Simulation summary

We ran r2SCAN+rVV10 on glassy ZrHfOx (Zr:Hf = 83:17) (remark: a learned potential made the glass) and found that its vibrational entropy at 300 K is 2.27 k_B per atom and its ZPVE is 68.1 meV/atom.

We ran r2SCAN on Tl₂Mn₂SnS₆ (space group C2/m) and found that its E_hull is 27 meV/atom, its atomization energy per atom is 3.54 eV per atom, its DOS at EF is 0.35 per eV per atom, its unenhanced Sommerfeld coefficient γ is 8.9 mJ/(mol K²), its mass per unit volume is 5.35 g/cm3 and its spin-orbit-corrected formation energy per atom is -0.642 eV per atom.

When TiVSnS₆ (space group R3) is calculated with PBEsol+DMFT, the Sommerfeld coefficient is 8.937 mJ/(mol K²).

When PdF2 (space group Pa-3) is calculated with r2SCAN, the vibrational contribution to the entropy at 50 K is 5.4 J/(mol K), the vibrational contribution to the entropy at 100 K is 21.0 J/(mol K), the vibrational contribution to the entropy at 200 K is 52.8 J/(mol K), the vibrational contribution to the entropy at 298 K is 77.4 J/(mol K), the vibrational contribution to the entropy at 600 K is 126.0 J/(mol K) and the vibrational contribution to the entropy at 1000 K is 163.5 J/(mol K).

We ran PBEsol+DMFT on SrMoPO₂ (space group P4/mmm) (4 GPa) and found that its Sommerfeld coefficient is 4.600 mJ/(mol K²).

When Ir₃Co₄ (space group Immm) (3 GPa) is calculated with PBEsol+DMFT, the Sommerfeld coefficient is 52.031 mJ/(mol K²).

When Ca2Zn3Ga5 (space group P-4m2) is calculated with r2SCAN, the E_hull is 33 meV/atom, the atomization energy per atom is 2.67 eV per atom, the DOS at EF is 0.30 per eV per atom, the unenhanced Sommerfeld coefficient γ is 7.0 mJ/(mol K²) and the mass per unit volume is 5.46 g/cm3.

We ran r2SCAN on Mn₂Ni₉In (space group P4/mmm) and found that its E_hull is 32 meV/atom, its atomization energy per atom is 4.37 eV per atom, its DOS at EF is 0.54 per eV per atom, its unenhanced Sommerfeld coefficient γ is 15.2 mJ/(mol K²) and its mass per unit volume is 8.94 g/cm3.

We ran r2SCAN+rVV10 on glassy Ge₀.₃₆Se₀.₆₄ (remark: a learned potential made the glass) and found that its vibrational entropy at 300 K is 4.76 k_B per atom and its ZPVE is 28.5 meV/atom.

We ran r2SCAN on Nb5MnRu6 (space group Immm) and found that its E_hull is 20 meV/atom, its atomization energy per atom is 6.39 eV per atom, its DOS at EF is 0.59 per eV per atom, its unenhanced Sommerfeld coefficient γ is 16.7 mJ/(mol K²) and its mass per unit volume is 10.07 g/cm3.

We ran PET-MAD, harmonic, on a structure that the potential relaxed and DFT didn't on ScIn₄N₅ (space group P3m1) and found that its upper edge divided by lower edge of the lowest-frequency gap in the phonon spectrum computed with a machine-learning force field (1 without a gap) is 1, its EZP (ML potential) is 63.0 meV/atom and its MLIP vibrational entropy S_vib at 298 K is 215 J/(mol K).

When Bi₃NF₆ (space group Pbcm) is calculated with r2SCAN, the vibrational contribution to the entropy at 50 K is 42 J/(mol K), the vibrational contribution to the entropy at 100 K is 113 J/(mol K), the vibrational contribution to the entropy at 200 K is 231 J/(mol K), the vibrational contribution to the entropy at 298 K is 316 J/(mol K), the vibrational contribution to the entropy at 600 K is 479 J/(mol K) and the vibrational contribution to the entropy at 1000 K is 604 J/(mol K).

When Ba2Pd3Sn4Bi (space group P-4m2) is calculated with r2SCAN, the E_hull is 105 meV/atom, the atomization energy per atom is 3.79 eV per atom, the DOS at EF is 0.45 per eV per atom, the unenhanced Sommerfeld coefficient γ is 10.7 mJ/(mol K²), the mass per unit volume is 8.03 g/cm3 and the spin-orbit-corrected formation energy per atom is -0.613 eV per atom.

We ran r2SCAN on Eu₃B₈O₁₆ (space group P1̄) and found that its E_hull is 0.0 meV/atom, its atomization energy per atom is 6.64 eV per atom, its DOS at EF is 0.53 per eV per atom, its unenhanced Sommerfeld coefficient γ is 33.8 mJ/(mol K²) and its mass per unit volume is 5.27 g/cm3.

When SrZnAsF (space group P4/nmm) is calculated with PET-OMAD-S (machine-learned potential), the minimum optical phonon frequency ω_min at the Γ point (imaginary modes negative) is 72.65 cm^-1, the mean coefficient of linear thermal expansion at T = 300 K is 20.80 10⁻⁶/K, the mean Gruneisen parameter ⟨γ⟩ (300 K) is 1.646, the heat capacity Cp at 300 K is 97.12 J/(mol K) and the entropy S at T = 298.15 K is 139.08 J/(mol K).

We ran r2SCAN on CrCu3Au12 (space group P4/mmm) and found that its E_hull is 23 meV/atom, its atomization energy per atom is 3.54 eV per atom, its DOS at EF is 0.31 per eV per atom, its unenhanced Sommerfeld coefficient γ is 11.7 mJ/(mol K²), its mass per unit volume is 16.54 g/cm3 and its spin-orbit-corrected formation energy per atom is -0.040 eV per atom.